r2SCAN meta-GGA predicts that Mg6CuAu5 (Cmmm) has an E above hull of 16 meV atom⁻¹, a cohesive energy of the solid of 3.13 eV per atom, a total DOS at the Fermi energy of 0.26 per eV per atom, a bare Sommerfeld coefficient of 7.4 mJ/(mol K²), a mass density of 9.64 g/cm3 and a DFT+SOC formation energy of -0.531 eV per atom. r2SCAN meta-GGA gives the Sc-Zn-Al compound Sc₂Zn₂Al (P4/mbm) an E above hull of 35 meV atom⁻¹, a cohesive energy of the solid of 3.34 eV per atom, a total DOS at the Fermi energy of 0.62 per eV per atom, a bare Sommerfeld coefficient of 7.30 mJ/(mol K²) and a mass density of 4.47 g/cm3. r2SCAN meta-GGA predicts that the La-Ag compound LaAg (Pnma) has an E above hull of 0.0 meV atom⁻¹, a cohesive energy of the solid of 3.67 eV per atom, a total DOS at the Fermi energy of 0.62 per eV per atom, a bare Sommerfeld coefficient of 2.92 mJ/(mol K²) and a mass density of 7.15 g/cm3. Experimentally, LaAg (CsCl type, Pm-3m) has a Sommerfeld coefficient of 7.7 mJ/(mol K²). r2SCAN meta-GGA predicts that Sc3Fe7Cu2 (R-3m) has an E above hull of 78 meV atom⁻¹, a cohesive energy of the solid of 4.45 eV per atom, a total DOS at the Fermi energy of 0.79 per eV per atom, a bare Sommerfeld coefficient of 22.4 mJ/(mol K²) and a mass density of 6.33 g/cm3. r2SCAN meta-GGA gives the Ti-Ni-Zn compound TiNi₆Zn₃ (P2₁/m) an E above hull of 60 meV atom⁻¹, a cohesive energy of the solid of 3.98 eV per atom, a total DOS at the Fermi energy of 0.45 per eV per atom, a bare Sommerfeld coefficient of 10.7 mJ/(mol K²) and a mass density of 8.54 g/cm3. r2SCAN meta-GGA predicts that the Ni-In-Sn compound NiIn₃Sn (C2/m) has an E above hull of 102 meV atom⁻¹, a cohesive energy of the solid of 3.04 eV per atom, a total DOS at the Fermi energy of 0.44 per eV per atom, a bare Sommerfeld coefficient of 5.20 mJ/(mol K²), a mass density of 7.66 g/cm3 and a DFT+SOC formation energy of -0.021 eV per atom. r2SCAN meta-GGA gives the Ba-Ir-Pd-Al compound Ba₂IrPdAl₄ (Amm2) an E above hull of 1 meV atom⁻¹, a cohesive energy of the solid of 4.37 eV per atom, a total DOS at the Fermi energy of 0.58 per eV per atom, a bare Sommerfeld coefficient of 10.96 mJ/(mol K²), a mass density of 5.80 g/cm3 and a DFT+SOC formation energy of -0.658 eV per atom. r2SCAN meta-GGA predicts that La4RhSn8 (Pmm2) has an E above hull of 32 meV atom⁻¹, a cohesive energy of the solid of 4.38 eV per atom, a total DOS at the Fermi energy of 0.51 per eV per atom, a bare Sommerfeld coefficient of 15.6 mJ/(mol K²), a mass density of 7.20 g/cm3 and a DFT+SOC formation energy of -0.746 eV per atom. r2SCAN meta-GGA gives the Sc-Ni-Zn-Ga compound Sc₄NiZnGa₂ (R3̄m) an E above hull of 27 meV atom⁻¹, a cohesive energy of the solid of 4.05 eV per atom, a total DOS at the Fermi energy of 0.47 per eV per atom, a bare Sommerfeld coefficient of 8.88 mJ/(mol K²) and a mass density of 5.16 g/cm3. r2SCAN meta-GGA gives the Pt-Cu-Ga compound Pt₂Cu₃Ga₈ (Cmmm) an E above hull of 52 meV atom⁻¹, a cohesive energy of the solid of 3.82 eV per atom, a total DOS at the Fermi energy of 0.30 per eV per atom, a bare Sommerfeld coefficient of 9.1 mJ/(mol K²), a mass density of 9.16 g/cm3 and a DFT+SOC formation energy of -0.293 eV per atom. r2SCAN meta-GGA predicts that CrMnP₂ (chromium manganese phosphide) (Pmc2₁) has an E above hull of 23 meV atom⁻¹, a cohesive energy of the solid of 3.91 eV per atom, a total DOS at the Fermi energy of 0.46 per eV per atom, a bare Sommerfeld coefficient of 4.32 mJ/(mol K²) and a mass density of 5.01 g/cm3. r2SCAN meta-GGA predicts that Mo₆PtGe (molybdenum platinum germanide) (Pm3̄) has an E above hull of 9 meV atom⁻¹, a cohesive energy of the solid of 5.57 eV per atom, a total DOS at the Fermi energy of 0.46 per eV per atom, a bare Sommerfeld coefficient of 8.72 mJ/(mol K²), a mass density of 11.46 g/cm3 and a DFT+SOC formation energy of -0.157 eV per atom. r2SCAN meta-GGA predicts that the Pd-Ag-Ga compound PdAgGa₄ (Fddd) has an E above hull of 60 meV atom⁻¹, a cohesive energy of the solid of 3.23 eV per atom, a total DOS at the Fermi energy of 0.33 per eV per atom, a bare Sommerfeld coefficient of 4.62 mJ/(mol K²) and a mass density of 7.70 g/cm3. r²SCAN+rVV10 predicts that Ba2PtCu (R3m) has an E above hull of 51 meV atom⁻¹, a cohesive energy of the solid of 4.13 eV per atom, a total DOS at the Fermi energy of 0.98 per eV per atom, a bare Sommerfeld coefficient of 9.28 mJ/(mol K²), a mass density of 6.17 g/cm3 and a DFT+SOC formation energy of -0.428 eV per atom. r2SCAN meta-GGA gives CdSe (Fm-3m) an E above hull of 104 meV atom⁻¹, a cohesive energy of the solid of 2.46 eV per atom, a total DOS at the Fermi energy of 0.04 per eV per atom, a bare Sommerfeld coefficient of 0.18 mJ/(mol K²) and a mass density of 6.92 g/cm3. When CdSe (P63mc) is measured, the cohesive energy is 484 kJ/mol (heats of formation) and the density is 5.74 g/cm³ (300 K). r²SCAN+rVV10 gives Cs₃CaIn₂Br₉ (cesium calcium indium bromide) (P3̄m1) an E above hull of 45 meV atom⁻¹, a cohesive energy of the solid of 3.21 eV per atom, a total DOS at the Fermi energy of 0.016 per eV per atom, a bare Sommerfeld coefficient of 0.6 mJ/(mol K²) and a mass density of 4.25 g/cm3. r²SCAN+rVV10 predicts that Y₂Bi₂O (yttrium bismuth oxide) (C2/m) has an E above hull of 94 meV atom⁻¹, a cohesive energy of the solid of 5.18 eV per atom, a total DOS at the Fermi energy of 0.22 per eV per atom, a bare Sommerfeld coefficient of 2.55 mJ/(mol K²), a mass density of 7.97 g/cm3 and a DFT+SOC formation energy of -1.849 eV per atom. r2SCAN meta-GGA predicts that the Y-Sc-Mg-Co compound YScMgCo (P4mm) has an E above hull of 31 meV atom⁻¹, a cohesive energy of the solid of 3.82 eV per atom, a total DOS at the Fermi energy of 0.31 per eV per atom, a bare Sommerfeld coefficient of 2.92 mJ/(mol K²) and a mass density of 4.14 g/cm3. r2SCAN meta-GGA gives Ca₂RhPdP₂ (calcium rhodium palladium phosphide) (Pmc2₁) an E above hull of 10 meV atom⁻¹, a cohesive energy of the solid of 4.55 eV per atom, a total DOS at the Fermi energy of 0.44 per eV per atom, a bare Sommerfeld coefficient of 6.24 mJ/(mol K²) and a mass density of 4.98 g/cm3. r2SCAN meta-GGA predicts that the Ti-Rh-Ir compound Ti₅Rh₄Ir (P4/mmm) has an E above hull of 24 meV atom⁻¹, a cohesive energy of the solid of 6.05 eV per atom, a total DOS at the Fermi energy of 0.86 per eV per atom, a bare Sommerfeld coefficient of 20.2 mJ/(mol K²), a mass density of 9.48 g/cm3 and a DFT+SOC formation energy of -0.819 eV per atom. r²SCAN+rVV10 gives Nb₂CSe₂ (R3̄m) an E above hull of 12 meV atom⁻¹, a cohesive energy of the solid of 6.25 eV per atom, a total DOS at the Fermi energy of 0.20 per eV per atom, a bare Sommerfeld coefficient of 2.40 mJ/(mol K²) and a mass density of 6.75 g/cm3. r2SCAN meta-GGA gives the Mg-Ir-Au compound Mg₈IrAu₂ (C2/m) an E above hull of 28 meV atom⁻¹, a cohesive energy of the solid of 2.91 eV per atom, a total DOS at the Fermi energy of 0.35 per eV per atom, a bare Sommerfeld coefficient of 9.0 mJ/(mol K²), a mass density of 6.23 g/cm3 and a DFT+SOC formation energy of -0.401 eV per atom. r²SCAN+rVV10 predicts that CrN₂Se₂ (C2/m) has an E above hull of 59 meV atom⁻¹, a cohesive energy of the solid of 4.13 eV per atom, a total DOS at the Fermi energy of 0.08 per eV per atom, a bare Sommerfeld coefficient of 0.95 mJ/(mol K²) and a mass density of 3.92 g/cm3. r2SCAN meta-GGA gives Ta2Pd3Pt2 (C2/m) an E above hull of 9 meV atom⁻¹, a cohesive energy of the solid of 6.28 eV per atom, a total DOS at the Fermi energy of 0.45 per eV per atom, a bare Sommerfeld coefficient of 7.49 mJ/(mol K²), a mass density of 16.4 g/cm3 and a DFT+SOC formation energy of -0.624 eV per atom. r2SCAN meta-GGA gives the V-W compound V₂W₅ (C2/m) an E above hull of 3 meV atom⁻¹, a cohesive energy of the solid of 7.12 eV per atom, a total DOS at the Fermi energy of 0.42 per eV per atom, a bare Sommerfeld coefficient of 6.93 mJ/(mol K²), a mass density of 16.05 g/cm3 and a DFT+SOC formation energy of -0.079 eV per atom. r2SCAN meta-GGA predicts that the V-Pt-Al compound VPtAl₂ (P4/mmm) has an E above hull of 88 meV atom⁻¹, a cohesive energy of the solid of 5.12 eV per atom, a total DOS at the Fermi energy of 0.39 per eV per atom, a bare Sommerfeld coefficient of 3.68 mJ/(mol K²), a mass density of 8.61 g/cm3 and a DFT+SOC formation energy of -0.722 eV per atom. r2SCAN meta-GGA predicts that the La-Rh-Ga-Al compound La₂Rh₄Ga₃Al (P4̄m2) has an E above hull of 44 meV atom⁻¹, a cohesive energy of the solid of 5.08 eV per atom, a total DOS at the Fermi energy of 0.45 per eV per atom, a bare Sommerfeld coefficient of 10.6 mJ/(mol K²) and a mass density of 8.17 g/cm3. r2SCAN meta-GGA predicts that SrLaRu₂O₆ (strontium lanthanum ruthenium oxide) (Pmn2₁) has an E above hull of 16 meV atom⁻¹, a cohesive energy of the solid of 5.76 eV per atom, a total DOS at the Fermi energy of 0.34 per eV per atom, a bare Sommerfeld coefficient of 7.9 mJ/(mol K²) and a mass density of 7.08 g/cm3. r2SCAN meta-GGA predicts that the Ru-Ta-Sn compound Ru₂TaSn (I4/mmm) has an E above hull of 26 meV atom⁻¹, a cohesive energy of the solid of 6.27 eV per atom, a total DOS at the Fermi energy of 0.37 per eV per atom, a bare Sommerfeld coefficient of 3.48 mJ/(mol K²), a mass density of 12.97 g/cm3 and a DFT+SOC formation energy of -0.323 eV per atom. r2SCAN meta-GGA gives the Mg-Ni-Pt compound Mg₈Ni₂Pt (C2/m) an E above hull of 71 meV atom⁻¹, a cohesive energy of the solid of 2.83 eV per atom, a total DOS at the Fermi energy of 0.38 per eV per atom, a bare Sommerfeld coefficient of 10.0 mJ/(mol K²), a mass density of 4.32 g/cm3 and a DFT+SOC formation energy of -0.214 eV per atom. r2SCAN meta-GGA predicts that La₂FePd₃As₄ (lanthanum iron palladium arsenide) (P4̄m2) has an E above hull of 47 meV atom⁻¹, a cohesive energy of the solid of 4.54 eV per atom, a total DOS at the Fermi energy of 0.49 per eV per atom, a bare Sommerfeld coefficient of 11.6 mJ/(mol K²) and a mass density of 8.13 g/cm3. r2SCAN meta-GGA predicts that the La-Ni-In compound La₃NiIn (C2/m) has an E above hull of 41 meV atom⁻¹, a cohesive energy of the solid of 4.15 eV per atom, a total DOS at the Fermi energy of 0.74 per eV per atom, a bare Sommerfeld coefficient of 8.75 mJ/(mol K²) and a mass density of 6.66 g/cm3.